r2SCAN+rVV10 gives La2CuTe4 (P21) a states at the Fermi level of 0.072 per eV per atom. r2SCAN gives the Cu-Ag compound Cu7Ag (Cmmm) a reflectance (450 nm) of 58 %, a reflectance (550 nm) of 68 %, a reflectance (633 nm) of 73 % and a reflectance (650 nm) of 75 %.